Calculated properties

monoclinic Ge$_4$Te$_3$Se (P2/c, monoclinic) by HSE06 with spin-orbit coupling where it matters, averaged at 300 K, over all directions => average effective mass of holes with the HSE06 hybrid functional 0.10 mₑ
monoclinic zinc diarsenide by HSE06 with spin-orbit coupling where it matters, averaged at 300 K, over all directions => average effective mass of holes with the HSE06 hybrid functional 0.34 mₑ [experiment: hole mass = 2.45 m_e (monoclinic)]